Calculated properties

According to HSE12, MgBaGe (space group P4/nmm) has a unit cell volume (Z = 2) of 173.0 Å³ and a volume per atom of 28.84 Å³.